{"compound": "rhombohedral calcium silver niobium oxide CaAg3Nb11O30", "space_group": "R3, rhombohedral", "method": "r2SCAN meta-GGA", "calculated E_gap [eV]": 1.9}
{"compound": "cubic Be3Mn4Ge3O12Se", "space_group": "P-43n, cubic", "method": "r2SCAN+U", "average Bader volume of Be [Å^3]": 1.4, "average Bader volume of Mn [Å^3]": 13.2, "average Bader volume of Ge [Å^3]": 7.9, "average Bader volume of O [Å^3]": 15.7, "average Bader volume of Se [Å^3]": 39.9}
{"compound": "FeAl2O4", "space_group": "Fd-3m", "method": "r2SCAN+D3", "remark": "D3 may have made this false", "lattice parameter a [Å]": 8.110, "expt.": "a = 8.12 Å (H1_1 (spinel type), diffraction)"}
{"compound": "orthorhombic La3PS2", "space_group": "Immm, orthorhombic", "method": "r2SCAN+rVV10", "stiffness coefficient c44 [GPa]": 29.8, "stiffness coefficient c55 [GPa]": 86.3, "stiffness coefficient c66 [GPa]": 30.7}
{"compound": "monoclinic magnesium zinc oxide Mg5ZnO6", "space_group": "C2/m, monoclinic", "system": "O self-interstitial (O_i)", "method": "r2SCAN with HSE06 band edges", "remark": "further charges may be stable", "no-phonon line energy for hole trapping by the defect in charge state -2 [eV]": 4.35, "Franck–Condon relaxation energy on hole trapping by the -2 charge state [eV]": 2.03, "average phonon energy ⟨ħω⟩ for hole trapping at a defect of charge -2 [meV]": 47, "lower-bound Huang-Rhys factor for capture of a hole by the defect with charge -2": 42.9, "classical NMP hole-capture barrier (initial charge state -2) [eV]": 0.66, "emission peak energy for radiative hole capture in charge state -2 [eV]": 2.32}
{"compound": "monoclinic rubidium manganese oxide Rb2Mn3O4", "space_group": "C2/c, monoclinic", "method": "r2SCAN+U", "average Bader volume of Rb [Å^3]": 24.1, "average Bader volume of Mn [Å^3]": 12.2, "average Bader volume of O [Å^3]": 16.0}
{"compound": "triclinic C10H14B2Cl4N2O4Pt", "space_group": "P-1, triclinic", "method": "r2SCAN+rVV10", "ΔE_hull [meV per atom]": 195, "atomisation energy per atom [eV per atom]": 4.75, "theoretical density [g/cm³]": 2.36, "SOC-corrected formation energy [eV per atom]": -0.568}
{"compound": "Si(111) contacted by ScAs", "method": "r2SCAN meta-GGA", "interfacial energy σ [J/m²]": 0.471}
{"compound": "triclinic C18H20N4O6", "space_group": "P-1, triclinic", "method": "r2SCAN+rVV10", "calculated E_gap [eV]": 2.5}
{"compound": "trigonal strontium magnesium iron oxide Sr3MgFe2O9", "space_group": "P-3m1, trigonal", "system": "on the lattice of Ba3MgFe2O9", "method": "HSE06 hybrid DFT", "net magnetic moment μ [Bohr magnetons per atom]": 0.0}
{"compound": "monoclinic Tl-Bi compound Tl5Bi", "space_group": "C2/m, monoclinic", "method": "r2SCAN+rVV10", "bulk modulus [GPa]": 36}
{"compound": "Y2SnSb", "space_group": "Cmcm", "system": "(101) surface", "method": "r2SCAN meta-GGA", "work function φ [eV]": 3.8}
{"compound": "ilmenite-type ZnSiO3", "system": "at 2.5 GPa", "method": "HSE06 hybrid DFT", "calculated E_gap [eV]": 6.1}
{"compound": "tetragonal potassium indium bromide K3In2Br5", "space_group": "I4/mmm, tetragonal", "method": "r2SCAN meta-GGA", "volume [Å³/atom]": 36}
{"compound": "orthorhombic Mg-Ni-Ga compound Mg6Ni2Ga", "space_group": "Immm, orthorhombic", "method": "r2SCAN meta-GGA", "worst-axis resistivity scaling figure of merit ρ0 × λ [×10⁻¹⁶ Ω m²]": 19.8}
{"compound": "TiIrPtZn", "space_group": "I-4m2", "method": "PBEsol with spin–orbit coupling", "median phonon energy weighted by contribution to the resistivity at 77 K [meV]": 13}
{"compound": "(100) tetragonal titanium aluminum antimonide Ti5AlSb2 surface", "space_group": "I4/mcm, tetragonal", "method": "r2SCAN meta-GGA", "work function φ [eV]": 4.2}
{"compound": "příbramite (CuSbSe2)", "space_group": "Pnma, orthorhombic", "system": "Sn atom occupying a Sb lattice site (Sn_Sb), in the growth that favours it most", "method": "r2SCAN+rVV10 with HSE06 band edges", "formation energy ΔEf with the Fermi level at the center of the bandgap [eV]": 0.28}
{"compound": "cubic In", "space_group": "P4_132, cubic", "method": "r2SCAN meta-GGA", "interband ε2 at 0.5 eV": 303, "interband ε2 at 0.75 eV": 153, "interband ε2 at 1 eV": 79, "interband ε2 at 1.25 eV": 49, "interband ε2 at 1.5 eV": 32, "interband ε2 at 2 eV": 16}
{"compound": "tetragonal magnesium indium aluminum selenide MgInAlSe4", "space_group": "I-4, tetragonal", "method": "r2SCAN+rVV10", "pressure coefficient of the highest-frequency mode [cm-1/GPa]": 5.8, "Grüneisen parameter of the highest-frequency mode": 0.56, "minimum mode Grüneisen parameter γ_min (ω ≥ 50 cm-1)": -0.1, "elastic bulk modulus [GPa]": 36}
{"compound": "hexagonal titanium chromium cobalt silicide Ti3CrCo4Si4", "space_group": "P-62m, hexagonal", "method": "PBEsol+DMFT at 600 K with a fixed double counting", "magnetic-ion contribution to the states at the poorer edge of the DMFT gap (0 if there is no gap or a wide band sets it) [%]": 0.00}
{"compound": "MgAl2Se2S2", "space_group": "R-3m", "method": "r2SCAN+rVV10", "ΔE_hull [meV per atom]": 2, "atomisation energy per atom [eV per atom]": 4.26, "theoretical density [g/cm³]": 3.18}
{"compound": "Ti4NbCo5", "space_group": "P4/mmm", "method": "r2SCAN meta-GGA", "real part of the dielectric function at 633 nm": 12, "imaginary part of the relative permittivity at 633 nm": 20}
{"compound": "Pb3CdS2Se2", "space_group": "R3m", "system": "-2.25% biaxial strain in the (11-20) plane, other dimensions held", "method": "DFT (PBEsol)", "remark": "doubtful: the gap is so narrow that the bands may be inverted", "effective mass of electrons [m0]": 0.20}